| formula | space group | case | method | remark | result |
|---|---|---|---|---|---|
| orthorhombic TiSrSi2O7 | Cmcm, no. 63 | - | r2SCAN+rVV10 | - | shear modulus 53 GPa; Young's modulus 137 GPa |
| orthorhombic Pd4Y5Ge6 | Immm, no. 71 | - | r2SCAN meta-GGA | - | resistivity times mean free path along worst axis 69.0 ×10⁻¹⁶ Ω m² |
| tetragonal CuLa2BaS5 | I4/mcm, no. 140 | - | r2SCAN meta-GGA | - | electrons per atom (filled shells, Ba 5p) 6.0; band centre from the Fermi level (filled shells, Ba 5p) -12.52 eV; electrons per atom (filled shells, La 5d) 1.8; electrons per atom (filled shells, La 4f) 0.2; band centre from the Fermi level (filled shells, La 4f) -1.60 eV; electrons per atom (filled shells, Cu 3d) 9.6 |
| RbSnSeS2 | P-1 | - | r2SCAN+rVV10 | - | mean Bader basin volume (Rb) 29.2 Å³; mean Bader basin volume (Sn) 17.4 Å³; mean Bader basin volume (Se) 38.0 Å³; mean Bader basin volume (S) 30.5 Å³ |
| MnNi4Al3 | Im-3m | - | r2SCAN meta-GGA | - | mean surface energy of the equilibrium shape 1.81 J/m²; flatness of the equilibrium shape 1; elongation of the equilibrium shape 1; formation energy of a 5 nm particle -0.389 eV per atom |
| monoclinic AlYN2 | P2/m, no. 10 | fixed ScAlN2 cell | HSE06 hybrid DFT | - | calculated band gap 1.21 eV |
| monoclinic SnHgCu2Te2Se2 | C2, no. 5 | - | r2SCAN+rVV10 | - | elastic constant (C44) 28.4 GPa; elastic constant (C55) 18.4 GPa; elastic constant (C66) 29.2 GPa; elastic constant (C15) -8.5 GPa; elastic constant (C25) 0.5 GPa; elastic constant (C35) 7.4 GPa |
| monoclinic HgWO4 (mercury tungstate) | C2/c, no. 15 | - | r2SCAN meta-GGA | - | mean on site force constant (Hg) 189 N/m; mean on site force constant (W) 812 N/m; mean on site force constant (O) 263 N/m |
| orthorhombic ordered Ta1.5Nb0.5Ru | Cmmm, no. 65 | - | r2SCAN meta-GGA | - | states at the Fermi level per eV per atom of its element (Ta 5d) 0.31; states at the Fermi level per eV per atom of its element (Nb 4d) 0.42; states at the Fermi level per eV per atom of its element (Ru 4d) 0.27 |
| tetragonal MnZn2CuSe4 | I-42m, no. 121 | at a temperature of 300 K | r2SCAN meta-GGA | - | median free path (heat carriers) 120 nm; median speed (heat carriers) 2.1 km/s; median lifetime (heat carriers) 57 ps |
| cubic Ni16Ti6Ge7 (100) surface | Fm-3m, no. 225 | treated as non-magnetic | DFT-LDA | - | work function 5.03 eV |
| orthorhombic ordered Sc0.5Al0.5N (100) surface | Pna21, no. 33 | - | band alignment in G0W0 (on r2SCAN's bands) | - | surface ionisation energy by G0W0 at the most stable face 5.64 eV; surface electron affinity by G0W0 0.89 eV |
| Rb4Mg3SnCl12 | Im-3m | - | HSE06 hybrid DFT | - | calculated band gap 4.61 eV |
| orthorhombic WTi | Pmma, no. 51 | - | r2SCAN meta-GGA | - | shear modulus 59.4 GPa; Young's modulus 161 GPa; Poisson ratio 0.35; density 11.8 g/cm³; hydrostatic bulk modulus 182 GPa; universal anisotropy index 0.17 |
| rhombohedral TaZr3S8 | R-3m, no. 166 | - | r2SCAN+rVV10 | - | calculated band gap with spin-orbit coupling 0.00 eV |
| cubic Al3Tl2K2Si3O12Cl | P23, no. 195 | - | HSE06 hybrid DFT | - | calculated least direct gap 5.52 eV |
| RbNaMgO2 | C2/c | -1.5% biaxial strain in the (001) plane | TM | doubtful: the cell isn't fully relaxed | energy relative to the unstrained cell 3.221 meV/atom; mean in-plane stress, positive in tension -1.576 GPa |
| Cu(001)–Mo2N(001) (anti-anatase type) interface | - | - | r2SCAN+rVV10 | - | work of separation 3.00 J/m²; work of adhesion (at most twice the metal's surface energy) 3.00 J/m²; contact angle 61.1 degrees; spacing 2.04 Å |
| monoclinic BiBa3P | P21/c, no. 14 | - | r2SCAN+rVV10 | - | formation energy -1.19 eV/atom |
| hexagonal ordered W0.75Mo0.25Se2 | P-6m2, no. 187 | - | r2SCAN+rVV10 and r2SCAN | signs depend on the cell's orientation | piezoelectric strain coefficient (d22) -0.3 pC/N |
| triclinic BiMnB2O6 | P-1, no. 2 | - | r2SCAN+U | - | sizes of spin moments (with spin-orbit coupling, Mn) 3.41 μB |
| Pd3Se | Immm | - | r2SCAN meta-GGA | - | field gradient Vzz (Se) 1.09 ×10²¹ V/m²; field gradient's asymmetry (Se) 0.49 |
| triclinic NiZr4 | P-1, no. 2 | - | r2SCAN meta-GGA | - | interband ε2 (3 eV) 16; interband ε2 (5 eV) 8.1 |
| tetragonal Sn9La2Mg | P4/mmm, no. 123 | - | r2SCAN meta-GGA | - | lattice constant a 4.775 Å; lattice constant c 14.18 Å |